Simulation summary

compound & symmetry & functional & remark & result \\
\hline
CeGa$_{3}$ & P6$_{3}$/mmc & DFT (r2SCAN) & - & total magnetic moment per formula unit 0.00 μB \\
Br$_{6}$Cs$_{2}$LiTh & R$\bar{3}$m & r²SCAN+rVV10 & - & net magnetic moment 0.00 μB/formula unit \\
Be$_{6}$Fe$_{2}$O$_{9}$ & Cm & r²SCAN+U & - & magnetic moment 0.00 μB/formula unit \\
Al$_{3}$C$_{4}$Hf$_{2}$ & P6$_{3}$/mmc & DFT-PBEsol & - & total spin moment per formula unit 0.00 μB \\
AsCaHgSbSr & Cmc2$_{1}$ & DFT (r2SCAN) & - & magnetic moment 0.00 μB per formula unit \\
Ni6RuZn & P-6m2 & DFT (r2SCAN) & - & net magnetic moment 4.83 μB/formula unit \\
S$_{4}$TaV & C2/m & rVV10 & another spin order may be lower & magnetic moment 1.66 μB per formula unit \\
H$_{4}$RhZr$_{2}$ & I4/mcm & DFT (r2SCAN) & - & total spin moment per formula unit 0.00 μB \\
BSe$_{3}$Tl & Cc & DFT (r2SCAN) & - & total magnetization 0.00 μB per formula unit \\
AgC$_{18}$Si$_{17}$Ta$_{36}$ & P$\bar{6}$m2 & DFT (r2SCAN) & - & total magnetic moment per formula unit 0.00 μB \\
Sc2TaS5 & P63/mmc & r²SCAN+rVV10 & the magnetic order is undecided & net magnetic moment 0.38 μB per formula unit \\
Bi$_{2}$FeO$_{6}$Ru & R3 & PBE+U & another spin order may be lower & magnetic moment per formula unit 5.99 μB \\